DFT results

* Ba6Ti3Te2O18 (space group Imm2): r²SCAN cell volume V (58 atoms) 838.1 Å³
* alpha-Sr2VO4: HSE unit-cell volume (14 atoms) 185.4 Å³
* Ge4Sn4Se3STe4 (space group #6): PET-OMAD-S (machine-learned potential) volume of the conventional unit cell 415.6 Å³, number of formula units Z 1
* TiC53 (space group #216): HSE unit cell volume (Z = 4) 1253 Å³, volume per atom 5.800 Å³
* rhombohedral aluminum carbide: GGA-PBE volume of the conventional unit cell (hexagonal axes) 244.7 Å³, number of formula units Z 3
* MnCoSb2 (space group #51): r²SCAN volume of the conventional unit cell (Z = 2) 151.8 Å³
* silica (space group #15): GGA-PBE unit cell volume (24 atoms) 374.3 Å³, volume per atom 15.60 Å³
* WGeSi (space group #15): r2SCAN+SOC conventional cell volume 170.6 Å³, number of atoms in the cell 12, volume per atom 14.22 Å³
* Na3Cu4O8 (space group #2): r²SCAN unit cell volume (15 atoms) 176.7 Å³, volume per atom 11.78 Å³
* MnCo3Pt2Ni2 (space group #12): SevenNet-0 (machine-learned potential) conventional cell volume (Z = 2) 199.0 Å³
* HfZrS6 (space group #6): r2SCAN+rVV10 cell volume 165.4 Å³, number of atoms in the cell 8
* LuAu4 (space group #87): r2SCAN+rVV10 unit cell volume (10 atoms) 182.1 Å³
* copper diphosphide (space group #14): GGA-PBEsol conventional cell volume 187.1 Å³, number of atoms in the cell 12
* IrBe3 (space group #223): GGA-PBE cell volume 79.68 Å³, number of atoms in the cell 8
* Y2IrNi3 (space group #166): revTPSS cell volume (hexagonal axes, Z = 3) 279.1 Å³
* NbW (space group P4/nmm): r²SCAN volume of the conventional unit cell (8 atoms) 134.2 Å³, volume per atom 16.78 Å³